DFT results

YZrFe$_2$Co$_2$ [No. 44] | DFT (PBE) | cell volume (Z = 2) 179.1 Å³
CaTiB$_4$ [No. 191] | optB88-vdW | conventional cell volume 61.21 Å³ | number of atoms in the cell 6
CaFe$_2$P$_4$ [No. 139] | DFT (r2SCAN) | unit-cell volume 227.1 Å³ | number of formula units Z 2
DyMg [No. 221] | DFT (r2SCAN) | volume of the conventional unit cell (Z = 1) 54.40 Å³ | volume per atom 27.20 Å³